Computed values

HSE06 hybrid DFT run on CuAl (No. 191) finished: heat of formation = -0.1 eV per atom [measured: CuAl (C2/m): formation enthalpy = -9.8 kcal/mol (298 K)]
PET-OMat-S (machine-learned potential) run on ordered K₂LiAs₀.₅Sb₀.₅ (No. 38) finished: heat of formation = -0.5 eV per atom
r2SCAN meta-GGA run on filled skutterudite CaFe₄Sb₁₂ finished: heat of formation = -0.1 eV per atom
r²SCAN+rVV10 run on CdSnBi₂ (No. 225) finished: heat of formation = 0.2 eV per atom
r²SCAN+rVV10 run on Mg₅Zn(NO₃)(OH)₇F₄ (No. 4) finished: heat of formation = -2.0 eV per atom
r²SCAN+U+rVV10 run on VMoO₅ (No. 85) finished: heat of formation = -2.1 eV per atom
r²SCAN+U run on Cr2TiO7 (C2) finished: heat of formation = -2.1 eV per atom
PET-MAD-S 1.6 (machine-learned potential) run on LiTaF₆ (No. 132) finished: heat of formation = -3.4 eV per atom
DFT (PBEsol) run on Pd₈CuAuIn₆ (No. 139) finished: heat of formation = -0.4 eV per atom
r2SCAN meta-GGA run on CaRh₄Ge₂ (No. 136) finished: heat of formation = -0.6 eV per atom
r2SCAN meta-GGA run on Sc₂MgPt₄Ga (No. 123) finished: heat of formation = -1.1 eV per atom
DFT (PBEsol) run on VRu₃ (No. 194) finished: heat of formation = -0.1 eV per atom
r2SCAN meta-GGA run on Nb₃Al₅ (No. 42) finished: heat of formation = -0.2 eV per atom
r2SCAN meta-GGA run on CrMnZn₂ (No. 6) finished: heat of formation = 0.0 eV per atom
r2SCAN meta-GGA run on BaNiC₂ (No. 38) finished: heat of formation = -0.1 eV per atom
DFT-LDA run on Fe2CoNi3 (P2/m) finished: heat of formation = 0.0 eV per atom